Crystal, Symmetry, Case, Method, Substitution energy [eV]
Nb3S4, P63/m, "Ta substituting for Nb, 1 in 12", GGA-PBEsol, 0.29